We ran r2SCAN meta-GGA on AgF3 (silver trifluoride) in P6_322 and found that its unit cell volume is 108.2 Å³ and its number of atoms in the cell is 8.